Calculations on rhombohedral Tl$_{3}$W$_{2}$Cl$_{9}$ in R3m with r²SCAN+U yield a volume of the conventional unit cell (hexagonal axes, Z = 3) of 1153 Å³ and a volume per atom of 27.45 Å³.
Calculations on brucite-type CaO$_{2}$H$_{2}$ with GGA-PBE yield a volume of the conventional unit cell of 56.90 Å³ and a number of formula units Z of 1.